First-principles data

With r2SCAN meta-GGA, we obtain for Cr3H12Rb2Sr (#166) a net moment per formula unit of 0.00 μB. With r²SCAN+rVV10, we obtain for IOSm (#129) (remark: 4f moments left out) a magnetic moment of 0.00 μB per formula unit. With DFT (PBEsol), we obtain for CoFeNiPt (#25) (remark: another spin order may be lower) a net magnetic moment per formula unit of 5.40 μB. With SCAN, we obtain for corundum-type V2O3 (R-3c) (remark: other calculations of this phase find no net moment) a net moment per formula unit of 4.0 μB. Calculations on S7TeVW3 (#156) with optB86b-vdW (remark: another spin order may be lower) yield a magnetic moment of 0.79 μB/formula unit. Calculations on O7V6 (#148) with HSE06 hybrid DFT yield a net magnetic moment per formula unit of 0.00 μB. With r2SCAN meta-GGA, we obtain for BaCs2I4 (#122) a net magnetic moment per formula unit of 0.00 μB. With r2SCAN meta-GGA, we obtain for Y2Ni (C2/m) (remark: the magnetic order is undecided) a magnetic moment of 0.53 μB/formula unit. Calculations on CsEuF3 (#62) with r2SCAN meta-GGA (remark: the magnetic order is undecided) yield a total magnetic moment per formula unit of 7.0 μB. With WC, we obtain for Nd2AuZnSi2 (P-6m2) (remark: another spin order may be lower) a net moment of 7.18 μB per formula unit. Calculations on NaSiB3 (R-3m) with r²SCAN+rVV10 yield a magnetic moment of 0.00 μB/formula unit. With PBE+U, we obtain for Cu4O7V2 (#20) a magnetic moment of 0.00 μB/formula unit. Calculations on Fe6NiPdPt4 (#139) with r2SCAN meta-GGA (remark: another spin order may be lower) yield a magnetic moment of 21.22 μB per formula unit. Calculations on Co2F3O (#164) with r²SCAN+rVV10 yield a total spin moment per formula unit of 0.00 μB. Calculations on CdCsNaO2 (#119) with r2SCAN meta-GGA yield a magnetic moment of 0.00 μB per formula unit. With DFT (PBEsol), we obtain for C3O2Zr6 (#12) a total spin moment per formula unit of 0.00 μB. With DFT-LDA, we obtain for Cl6Ni2Pb (#162) (remark: another spin order may be lower) a net moment of 4.00 μB per formula unit. Calculations on As2Pd3Sr (#12) with r2SCAN meta-GGA yield a magnetic moment per formula unit of 0.00 μB. With r2SCAN meta-GGA, we obtain for Al4CoCuO8 (#216) (remark: another spin order may be lower) a total magnetic moment of 4.00 μB/formula unit. Calculations on K3O4Rh (#139) with DFT (PBEsol) (remark: another spin order may be lower) yield a total magnetic moment of 2.0 μB per formula unit. With r2SCAN meta-GGA, we obtain for AcGe (#63) a total spin moment of 0.49 μB/formula unit. Calculations on MnPt3 (#123) with DFT (PBEsol) (remark: not the ground state) yield a magnetic moment of 0.00 μB/formula unit. Calculations on Lu3O6Sc (#148) with r2SCAN meta-GGA yield a net magnetic moment of 0.00 μB per formula unit. With r2SCAN meta-GGA, we obtain for RbKAgMgF6 (P4mm) a magnetic moment of 0.00 μB per formula unit.